At the PBEsol level, cesium cadmium gallium chloride (CsCdGaCl$_{6}$) [P312] (in the unit cell of CsPbGaCl$_{6}$) shows a theoretical minimum direct band gap of 3.107 eV.